Calculated properties

cubic PbTiO3 [Pm-3m] by LDA+U => hole mass (harmonic mean over directions) 0.429 m_e
SnSi4C5 [Imm2] by DFT-r2SCAN => hole mass (harmonic mean over directions) 0.575 m_e, highest zone-centre vibration of the computed cell 875.6 cm⁻¹
AgK2Rb3Sb2 [R-3m, rhombohedral] by DFT-PBEsol (remark: doubtful) => hole mass (harmonic mean over directions) 0.977 m_e
F6TaTl [R-3m, rhombohedral] by DFT-PBEsol => hole mass (harmonic mean over directions) 1.372 m_e, shear modulus (Hill average) 6.26 GPa, Young's modulus (Hill average) 16.72 GPa, elastic constant C11 31.49 GPa, elastic constant C12 17.10 GPa